Calculations on CaIn (Pm-3m) (at the lattice parameters of CaLi) with SevenNet-0 (machine-learned potential) yield a Hill-averaged shear modulus GH of 7.36 GPa, a Young's modulus E in the Hill approximation of 20.05 GPa, a c11 of 29.39 GPa, a c12 of 21.46 GPa, a c44 of 11.14 GPa and a VRH Poisson's ratio of 0.361.